DFT results

| Crystal | Symmetry | Method | Remark | Result |
|---|---|---|---|---|
| YCo4P2 | No. 136 | r2SCAN meta-GGA | - | magnetization 0.72 T; spin polarization at E_F -11 % |
| Ti2RhZn | P4/mmm | r2SCAN meta-GGA | - | cell volume per atom 15 Å^3/atom |
| TiPt2 | No. 63 | MACE-MPA-0 (machine-learned potential) | - | cell volume per atom 16 Å^3/atom |
| Pb7Cl2F12 | No. 174 | r2SCAN meta-GGA | signs depend on the cell's orientation | SHG coefficient d22 0.35 pm/V; SHG coefficient d11 0.13 pm/V |
| hexagonal WS2 (0001)/cubic Si (100) stack | - | r²SCAN+rVV10 with HSE06 band edges | - | valence band step from Si to WS2 -0.468 eV; conduction band step from Si to WS2 -0.0801 eV |
| TaW | No. 11 | r2SCAN meta-GGA | - | electric field gradient V_zz at Ta 4.63 ×10²¹ V/m²; (V_xx − V_yy)/V_zz at the Ta site 1; Ta quadrupolar coupling constant C_Q (absolute value) 355 MHz; highest-frequency Ta NQR line 67.9 MHz; electric field gradient V_zz at W 3.79 ×10²¹ V/m²; (V_xx − V_yy)/V_zz at the W site 0.56 |
| Sc12Ni5In | Immm | r2SCAN meta-GGA | - | In 5p electron count per atom (filled states) 3.1; normalized first moment of the occupied In 5p projected density of states about E_F -1.84 eV |
| Rb2BaCl6 | No. 2 | r²SCAN+rVV10 | - | cell volume per atom 31 Å^3/atom |